## Ca3SiO [#74]
r²SCAN results
first-shell Si bond distance (max.): 3.585 Å